Computed values

| Crystal | Symmetry | Theory | Remark | B/G | Longitudinal speed of sound [km s⁻¹] | Shear-wave speed cs [km s⁻¹] | Average elastic wave velocity vm [km s⁻¹] | Debye temperature TD [K] | Minimum lattice thermal conductivity [W/(m K)] |
|---|---|---|---|---|---|---|---|---|---|
| YSc2Mg6 | P6/mmm | r2SCAN | metallic, and in good metals electrons carry most of the heat | 1.55 | 5.79 | 3.41 | 3.78 | 388 | 0.84 |
| MgMnO2 | P21/m | r2SCAN+U | - | 1.72 | 7.94 | 4.55 | 5.05 | 695 | 2.0 |